Simulation summary

D022-MgAl3 | DFT-PBEsol | lowest optical-branch frequency at the BZ center (negative for an imaginary mode): 180.2 cm⁻¹
Sr3Al2S6 (space group Pbam) | DFT (r2SCAN) | cell volume per atom: 25 Å³/atom
KVBrCl5 (space group Imm2) | DFT-PBEsol | cell volume per atom: 28 Å³/atom
TiTa3N6 (space group C2/m, no. 12) | DFT (r2SCAN) | mass per unit volume: 9.27 g/cm³ | E_hull (compound itself excluded from the hull): 36 meV per atom | crystal binding energy relative to isolated atoms: 7.10 eV/atom | D(E_F): 0.07 per eV per atom
C8H6CdCl2N4 (space group Cmcm, no. 63) | r²SCAN+rVV10 | conduction-band effective mass: 4.60 m0
Cs3TlMn2Br9 (space group P-3m1, no. 164) | r²SCAN+U+rVV10 | unsigned on-site spin magnetic moment (Tl, w/ SOC): 0.16 μB | unsigned on-site spin magnetic moment (Mn, w/ SOC): 4.45 μB
YMgAl2 (space group P4/mmm, no. 123) | DFT (r2SCAN) | lightness in the CIE L*a*b* color space: 82 | CIELAB a*: 0.00 | b* value: -3 | C*: 3
Ga4BiAs3 (space group Amm2), (100) surface, ending in Ga2BiAs over Ga2As2 and, on the other side, ending in Ga2As2 over Ga2BiAs | r²SCAN+rVV10 | surface energy averaged over both terminations: 0.65 J m-2 | average tensile surface stress (τ_11 + τ_22)/2: 0.7 N/m
Ca3HgF8 (space group Pm-3m) | DFT (r2SCAN) | longitudinal sound velocity v_l (polycrystalline): 5.504 km/s | polycrystalline transverse sound velocity: 2.804 km/s | elastic Debye temperature θ_D: 390.5 K
LaAlWO6 (space group P312, no. 149) | Hartree-Fock | calculated band gap E_g: 12.8 eV
CsCrTeO6 (space group P312, no. 149) | r²SCAN shifted to the HSE06 gap | n(0): 1.97 | high-frequency dielectric constant ε_∞: 3.89 | real refractive index (589 nm): 2.07 | birefringence Δn at long wavelengths: 0.126 | double refraction for 589 nm light: 0.176 | lowest photon energy with direct absorption coefficient α_dir ≥ 1 μm⁻¹: 2.73 eV
Y4PtS2 (space group Cmcm) | DFT (r2SCAN) | minimum Y–S interatomic distance: 2.73 Å | minimum Y–Pt interatomic distance: 2.83 Å
CuAuTeSe3 (space group P21/m) | DFT (r2SCAN) | modulus of elasticity in shear: 21.5 GPa | Young's modulus E: 53.5 GPa | lateral contraction ratio ν: 0.24 | mass per unit volume: 7.06 g/cm³ | bulk modulus: 28.8 GPa | A^U: 2.3
Ca2Pd5Cu5 (space group Pmmm, no. 47) | DFT (r2SCAN) | average net Bader charge per Ca atom: 1.43 e | average net Bader charge per Pd atom: -0.54 e | average net Bader charge per Cu atom: -0.03 e
CaAuScS3 (space group Cmcm, no. 63) | DFT (r2SCAN) (remark: elastically unstable) | elastic stiffness C11: 87.7 GPa | elastic stiffness C12: 23.9 GPa | elastic stiffness C13: 28.3 GPa | elastic stiffness C22: 64.4 GPa | elastic stiffness C23: 28.4 GPa | elastic stiffness C33: 194 GPa
Fe2Pd6Sb (space group Fmmm, no. 69) | DFT (r2SCAN) | orbital-resolved DOS at E_F for Fe 3d (eV⁻¹ per Fe atom): 0.53 | orbital-resolved DOS at E_F for Pd 4d (eV⁻¹ per Pd atom): 0.19 | orbital-resolved DOS at E_F for Sb 5s (eV⁻¹ per Sb atom): 0.064 | orbital-resolved DOS at E_F for Sb 5p (eV⁻¹ per Sb atom): 0.31
IrTa(PO4)3 (space group P1) | DFT (r2SCAN) | magnetic moment: 0.1 μB/atom
HfNiPdAl (space group P-3m1, no. 164) | DFT (r2SCAN) | DOS at the Fermi level (SOC included): 0.56 per eV per atom
YHfNi2Al4 (space group Amm2, no. 38) | DFT (r2SCAN) | elastic stiffness C44: 76.7 GPa | elastic stiffness C55: 84.1 GPa | elastic stiffness C66: 127 GPa
matlockite-type BaFI | HSE06+BSE | RI at 589 nm (incl. excitons): 2.050
Ba3GaO5 (space group I4/mcm) | hybrid DFT (HSE06) | maximum hole effective mass over all directions: 3.2 m0 | m_dh*: 2.2 m0 | valence-band effective DOS at 300 K: 8.1e+19 per cm³
ErNiSn (space group Pnma, no. 62) | DFT (r2SCAN) | free-carrier plasma energy without interband screening: 3.66 eV | minimum principal-axis bare plasma energy ħω_p,min: 3.28 eV | energy of the lowest plasmon mode: 14.90 eV | opaque-surface solar absorptance α_sol: 50 % | luminous transmittance T_lum for a 10 nm thin film: 33 % | width of the hyperbolic frequency range: 0.00 eV
BaV2SiO8 (space group P-3, no. 147), at 300 K | DFT (r2SCAN) | wavenumber below which modes carry 50% of the heat in a polycrystal with 100 nm grains: 139 cm⁻¹ | wavenumber below which modes carry 90% of the heat in a polycrystal with 100 nm grains: 426 cm⁻¹
Ca3PdP2 (space group Pnma, no. 62) | r²SCAN shifted to the HSE06 gap | n(0): 3.27 | high-frequency dielectric constant ε_∞: 10.7 | real refractive index (589 nm): 3.64 | birefringence Δn at long wavelengths: 0.196 | double refraction for 589 nm light: 0.211 | lowest photon energy with direct absorption coefficient α_dir ≥ 1 μm⁻¹: 0.87 eV
tetragonal CdSnAs2(110)/cubic CdS(110) heterojunction | r²SCAN+rVV10 with dielectric-dependent hybrid r²SCAN band edges (remark: not checked against measurements) | VBO (CdSnAs2 − CdS): 1.64 eV | CBO (CdSnAs2 − CdS): -0.77 eV
RaN2 (space group C2/c) | DFT (r2SCAN) | DOS near E_F (about ±0.2 eV): 0.531 states/eV per atom
SnVMoS6 (space group P3m1, no. 156), at 4 GPa | r²SCAN+rVV10 | cell volume per atom: 18 Å³/atom
ordered AlAs0.5Sb0.5 (space group P3m1, no. 156), neutral vacant As site (site 2 of 2), 32-atom cell, from the pure elements | r²SCAN+D3(BJ)-ATM | E_f: 4.4 eV
strontium hexagallate (SrGa12O19) (space group P6_3/mmc, no. 194) | hybrid DFT (HSE06) | calculated band gap E_g: 4.0 eV
molybdenum(IV) selenide (MoSe2) (space group C2/m, no. 12) | DFT (r2SCAN) (remark: doubtful: it includes the strain energy of another functional's geometry) | formation energy from the elements: -0.6 eV/atom; vs lab value: MoSe2 (P63/mmc): formation enthalpy -234.4 kJ/mol (298 K, fluorine combustion calorimetry)
PtRh2Cd (space group Cmmm, no. 65), on the lattice of PtRh2Zn | hybrid DFT (HSE06) (remark: without LO-TO splitting) | ω_max(Γ): 287 cm⁻¹
ZrPd4Zn5 (space group P4/mmm, no. 123), (110) face, 6.5 Å film | hybrid DFT (HSE06) (remark: doubtful: it includes the strain energy of another functional's geometry) | specific surface energy: 1.3 J m-2